DFT results

Ba1 Pd1 S2 (space group Cmcm), carriers: electrons by a thermal average over PBEsol's bands (fitted to HSE06's) → electrons' conductivity mass on HSE06's bands 0.545 mₑ
Be1 Te1 (space group F-43m), carriers: electrons by a thermal average over PBEsol's bands (fitted to HSE06's) → electrons' conductivity mass on HSE06's bands 0.371 mₑ